Calculated properties

At the mBEEF level, H5 K2 Mn1 in P4/mmm (remark: not the ground state) shows a net magnetisation per formula unit of 0.00 Bohr magnetons.
At the r2SCAN level, Cr1 Hf1 Na2 S4 in P2/m shows a net magnetisation per formula unit of 0.00 Bohr magnetons.
At the HSE06 level, Hf1 O32 Pb8 Ti7 in Fmm2 shows a net magnetisation per formula unit of 0.00 Bohr magnetons.
At the PBEsol+SOC level, Al1 Fe1 Hf1 Mo1 in P4mm (remark: another spin order may be lower) shows a net magnetisation per formula unit of 1.06 Bohr magnetons.